Computed values

orthorhombic InSc7S5 (Cmcm, No. 63) by DFT (r2SCAN) → conventional cell volume 997.9 Å³, number of atoms in the cell 52
monoclinic Pd2Ca2Sr3 (C2/m, No. 12) by DFT (r2SCAN) → conventional cell volume 482.2 Å³, number of atoms in the cell 14
rhombohedral CdAgSb2O7 (R3m, No. 160) by DFT (r2SCAN) → conventional cell volume (hexagonal axes) 1632 Å³, number of formula units Z 12
tetragonal CrRaFrF5 (I4/mmm, No. 139) by r2SCAN+U+rVV10 → conventional cell volume 612.8 Å³, number of formula units Z 4, volume per atom 19.15 Å³
In2SnO (P63/mmc) by MACE-MPA-0 (machine-learned potential) → conventional cell volume (8 atoms) 174.5 Å³, volume per atom 21.81 Å³
tetragonal Zr4HfO10 (I4/m, No. 87) by DFT (PBE) → conventional cell volume 335.7 Å³, number of formula units Z 2
trigonal Cd2EuP2 (P-3m1, No. 164) by AM05 → conventional cell volume (Z = 1) 109.9 Å³, volume per atom 21.99 Å³
trigonal AlInP2 (P3m1, No. 156) by DFT (PBE) → conventional cell volume 94.08 Å³, number of formula units Z 1, volume per atom 23.52 Å³